Simulation summary

Zn5S2Se3 [I-4m2] by Stillinger-Weber (force field) -> cell volume V (20 atoms) 434.4 Å³, volume per atom 21.72 Å³
rutile HfO2 [P4_2/mnm] by GGA-PBEsol -> cell volume V 74.02 Å³, number of atoms in the cell 6
NbTaAs4 [Cm] by GGA-PBEsol -> cell volume V 212.5 Å³, number of formula units Z 2
CuCo [R-3m] by GGA-PBE -> cell volume V (hexagonal axes, Z = 3) 68.64 Å³
Ni16Ge14BAs [Pm] by r²SCAN -> cell volume V (Z = 1) 417.9 Å³, volume per atom 13.06 Å³
AlGa2InSb4 [R3m] by MACE-MPA-0 (machine-learned potential) -> cell volume V (hexagonal axes) 751.9 Å³, number of atoms in the cell 24
VHfTi2Si8 [C222] by r²SCAN -> cell volume V (24 atoms) 338.5 Å³
AuLa4Ge3 [Pmm2] by r²SCAN -> cell volume V 220.2 Å³, number of atoms in the cell 8, volume per atom 27.53 Å³